Simulation summary

Calculations on N4SmTbY2 in P2/m, no. 10 with r²SCAN yield a formation energy from the elements of -1.9 eV per atom.

With OFR2, we obtain for MoF5 in C2/m a formation energy from the elements of -2.5 eV per atom. As measured, it has a formation enthalpy of -1387.4 kJ/mol, or -2.3966 eV/atom (monoclinic, 298 K).

Calculations on AsP2Y4 in Cmcm, no. 63 with r²SCAN yield a formation energy from the elements of -1.6 eV per atom.

With HSE, we obtain for CdO5Ti2 in Cmcm, no. 63 a formation energy from the elements of -2.6 eV per atom.

Calculations on MgO6V3 in P1, no. 1 with r2SCAN+U yield a formation energy from the elements of -2.5 eV per atom.

Calculations on Ag2F6Zn in P2_1/c, no. 14 with r²SCAN yield a formation energy from the elements of -1.7 eV per atom.

With r²SCAN, we obtain for Al3As7Ga2In2 in R3m, no. 160 a formation energy from the elements of -0.5 eV per atom.

Calculations on CoLi3MnNiO6 in C2, no. 5 with optB86b-vdW yield a formation energy from the elements of -1.8 eV per atom.

Calculations on AuLa2Ni2 in Immm, no. 71 with HSE yield a formation energy from the elements of -0.5 eV per atom.

With r2SCAN+rVV10, we obtain for InLaO in P4/nmm, no. 129 a formation energy from the elements of -2.2 eV per atom.

With optPBE-vdW, we obtain for Ni3Sb in P6_3/mmc, no. 194 a formation energy from the elements of -0.1 eV per atom. Measurements on Ni3Sb (δ, Pmmn) find a formation enthalpy of -75.3 kJ/mol.

With r²SCAN, we obtain for GaNb4Si in I422, no. 97 a formation energy from the elements of -0.5 eV per atom.